DFT results

PBEsol gives the (110) surface of NiAgAl2 (space group P4/mmm) (10.2 Å film) (remark: doubtful) a density of electronic states g(E) within roughly 0.2 eV on either side of the Fermi level of 0.338 states/eV per atom.

LDA+SOC gives Se3 Si2 (space group P-31m, No. 162) (at the lattice parameters of Si2Te3) a density of electronic states g(E) within roughly 0.2 eV on either side of the Fermi level of 0.566 states/eV per atom.